Calculated properties

Task: estimate the PBE+U result for orthorhombic strontium vanadium iron oxide (Sr2VFeO5) in Fmm2, No. 42.
Answer: cell volume V (Z = 8) 1022 Å³

Task: estimate the LDA result for rhombohedral Sc2SbS in R-3m, No. 166.
Answer: cell volume (hexagonal axes) 239.1 Å³, number of atoms in the cell 12 and volume per atom 19.92 Å³

Q: What does PW91 give for trigonal tin lead silicide (SnPb5Si2) in P3m1, No. 156?
A: The unit cell volume (8 atoms) is 287.7 Å³.

Q: What does PET-OMAD-S (machine-learned potential) give for SrPd5 in P6/mmm?
A: The volume of the conventional unit cell is 108.5 Å³ and the number of formula units Z is 1.

Q: What does r²SCAN give for cubic Y-Co-Ru compound Y2CoRu in Fm-3m, No. 225?
A: The volume of the unit cell is 315.0 Å³, the number of formula units Z is 4 and the volume per atom is 19.69 Å³.

Task: estimate the PBE result for hexagonal calcium gold arsenide (CaAuAs) in P63/mmc, No. 194.
Answer: unit cell volume 138.8 Å³ and number of atoms in the cell 6

Q: What does MACE-MPA-0 (machine-learned potential) give for hexagonal lanthanum zinc silver germanide (La2ZnAgGe2) in P-6m2, No. 187?
A: The conventional cell volume is 144.5 Å³, the number of formula units Z is 1 and the volume per atom is 24.08 Å³.

Q: What does PET-OMat-S (machine-learned potential) give for monoclinic lanthanum niobium carbide (La2Nb2C3) in C2/m, No. 12?
A: The conventional cell volume (Z = 2) is 249.3 Å³.

Task: estimate the HSE03 result for orthorhombic rubidium gold iodide (Rb3AuI2) in Immm, No. 71.
Answer: unit cell volume 597.8 Å³ and number of atoms in the cell 12

Q: What does vdW-DF3-opt2 give for rhombohedral indium arsenide (In3As2) in R-3m, No. 166?
A: The unit cell volume (hexagonal axes) is 369.6 Å³ and the number of formula units Z is 3.

Task: estimate the r2SCAN+D3(BJ) result for monoclinic lithium niobium oxide (Li2Nb4O11) in C2/m, No. 12.
Answer: volume of the unit cell (Z = 2) 445.8 Å³

Q: What does r²SCAN give for hexagonal gold niobium selenide (AuNbSe2) in P63/mmc, No. 194?
A: The unit cell volume (8 atoms) is 171.4 Å³.

Q: What does PET-OMAD-S (machine-learned potential) give for HgGa2Te4 in I-42m?
A: The unit cell volume is 433.1 Å³, the number of atoms in the cell is 14 and the volume per atom is 30.93 Å³.

Task: estimate the PBE result for LaNiC2 in Amm2.
Answer: volume of the conventional unit cell 112.1 Å³ and number of formula units Z 2

Task: estimate the r2SCAN+rVV10 result for orthorhombic cesium rubidium lithium bromide (CsRb2LiBr4) in Cmcm, No. 63.
Answer: volume of the conventional unit cell (32 atoms) 1216 Å³ and volume per atom 38.00 Å³

Q: What does PET-MAD-S 1.6 (machine-learned potential) give for InAl5As2Sb4 in P3m1?
A: The cell volume V is 338.4 Å³ and the number of atoms in the cell is 12.

Q: What does r²SCAN give for cubic Ni-Pd-Au-Sn compound NiPdAuSn in F-43m, No. 216?
A: The conventional cell volume (16 atoms) is 251.8 Å³ and the volume per atom is 15.74 Å³.

Task: estimate the PET-MAD-S 1.6+D3(BJ) (machine-learned potential) result for Janus SnSSe.
Answer: volume of the conventional unit cell (Z = 1) 73.18 Å³

Task: estimate the PBE result for hexagonal hafnium iridium boride (HfIr3B4) in P63/m, No. 176.
Answer: conventional cell volume 176.6 Å³ and number of formula units Z 2

Task: estimate the PET-MAD-S 1.6 (machine-learned potential) result for orthorhombic lead strontium rhodium oxide (PbSr2RhO5) in Immm, No. 71.
Answer: unit-cell volume 265.3 Å³, number of atoms in the cell 18 and volume per atom 14.74 Å³

Q: What does PBE give for cubic molybdenum iron boride (Mo3Fe2B) in P4132, No. 213?
A: The volume of the unit cell is 313.0 Å³, the number of formula units Z is 4 and the volume per atom is 13.04 Å³.

Q: What does PET-OMAD-S (machine-learned potential) give for orthorhombic Ta-In compound Ta5In3 in Cmmm, No. 65?
A: The volume of the unit cell is 297.2 Å³ and the number of atoms in the cell is 16.

Task: estimate the r²SCAN result for tetragonal sodium manganese phosphide (Na10Mn13P12) in P-4m2, No. 115.
Answer: unit cell volume 652.4 Å³ and number of atoms in the cell 35

Task: estimate the rev-vdW-DF2 result for monoclinic (CH3F)2(Cl2) in P21/c, No. 14.
Answer: conventional cell volume 314.4 Å³ and number of atoms in the cell 24